First-principles data

CdCr₂SiO₆ in P3̄m1, no. 164 | MACE-MPA-0 (machine-learned potential) (remark: doubtful: it relaxed to a cell whose proportions differ from the given one's by over 8%) | unit cell volume: 141.9 Å³ | number of atoms in the cell: 10
CuInTe₂ (copper indium telluride) in R3m, no. 160 | HSE06 | unit cell volume (hexagonal axes): 367.0 Å³ | number of atoms in the cell: 12
ReMoS4 in Amm2 | rVV10 | unit cell volume: 222.9 Å³ | number of atoms in the cell: 12
AlGaSe5 in I-4 | r2SCAN+D3(BJ)-ATM | unit cell volume (14 atoms): 342.6 Å³
Pd₄Au₃Al in I4/mmm, no. 139 | TM | unit cell volume: 246.7 Å³ | number of atoms in the cell: 16
SrHfZnCd₃Sb₄ in Pm, no. 6 | PBEsol | unit cell volume: 254.9 Å³ | number of atoms in the cell: 10 | volume per atom: 25.49 Å³
SrBiFeTiO₆ in R3, no. 146 | r2SCAN+U | unit cell volume (hexagonal axes): 372.0 Å³ | number of formula units Z: 3 | volume per atom: 12.40 Å³
CsK₂Tl₃I₆ in Cm, no. 8 | r²SCAN | unit cell volume (Z = 2): 1122 Å³
Ba₂LuRuO₆ in Fm3̄m, no. 225 | HSE06 | unit cell volume: 567.8 Å³ | number of formula units Z: 4 | volume per atom: 14.19 Å³
Hf₂Ti₂Ni₄SiGe₃ in Cm, no. 8 | PBEsol | unit cell volume: 365.7 Å³ | number of formula units Z: 2
Ag₂PbGeCl₆ in R3, no. 146 | HISS | unit cell volume (hexagonal axes): 860.3 Å³ | number of formula units Z: 3
KRb₅Ag₂Br₄ in C2/m, no. 12 | HSE06 | unit cell volume: 1060 Å³ | number of formula units Z: 2 | volume per atom: 44.17 Å³